Computed values

At the OFR2 level, TaCo2 (Fd-3m) (no spin) shows a density of electronic states g(E) within roughly 0.2 eV on either side of the Fermi level of 1.528 states/eV per atom and a ΔE vs. the FM-initialized calculation of 7.16 meV per Co atom.

At the r²SCAN level, the (11-3) surface of La2ZnIrO6 (P21/c) (ending in O over 3 O) shows an atom-projected moment m of the Ir atoms closest to the surface of 0.42 μ_B.

According to r2SCAN+rVV10, YSb3Se6 (P21/m) has an energy above hull (E_hull) of 12 meV/atom, a crystal binding energy relative to isolated atoms of 3.65 eV per atom, a crystal density of 5.56 g/cc and an energy of formation including the spin-orbit interaction of -0.746 eV per atom.

At the r²SCAN level, Sc6Ni2Ge (P-62m) shows a crystal density of 4.34 g/cc, an E_hull (compound itself excluded from the hull) of 116 meV/atom, a crystal binding energy relative to isolated atoms of 4.53 eV per atom and a N(EF) of 0.89 per eV per atom.

At the r²SCAN level, Sr2YCu2AlO7 (Ima2) shows an energy above hull (E_hull) of 7 meV/atom, a crystal binding energy relative to isolated atoms of 5.59 eV per atom and a crystal density of 5.32 g/cc.

At the r2SCAN+rVV10 level, the (110) surface of ZnGa2GeN4 (Pmn21) (against: water) shows a surface semilocal ionization energy of 6.04 eV and a surface electron affinity (semilocal DFT) of 3.76 eV.

According to r2SCAN with HSE06 band edges, Ba_Sr in BaSr2O3 (Immm) (in the growth limit that most favours this defect) has a formation energy with the Fermi level at midgap of 0.28 eV.

At the r2SCAN+rVV10 level, Sr4AsSe2Cl (I4/mmm) shows an energy above hull (E_hull) of 3 meV/atom, a crystal binding energy relative to isolated atoms of 4.39 eV per atom and a crystal density of 4.24 g/cc.

According to r²SCAN, the Mössbauer hyperfine parameters of 119Sn in Ta5SnB2 (I4/mcm) has a Sn isomer shift relative to CaSnO3 or SnO2 of 1.48 mm/s, a quadrupole splitting (QS) at the Sn site of -0.49 mm/s, a principal EFG component Vzz at the Sn site of 5.90 ×10²¹ V/m² and an asymmetry parameter of the electric field gradient at Sn of 0.00.

At the r2SCAN+rVV10 level, AlSiAsSe (P3m1) shows an electron effective mass of 0.48 m_e.

According to r2SCAN with HSE06 band edges, Si_i in BeSiP2 (I-42d) (remark: further charges may be stable) has a number of unpaired electrons in the +3 charge state of 1, a number of unpaired electrons in the +2 charge state of 0.00, a number of unpaired electrons in the 0 charge state of 0.00 and a number of unpaired electrons in the -2 charge state of 0.00.

According to r²SCAN, ZrVCo4 (F-43m) has a magnetization M of 1.20 μB per atom.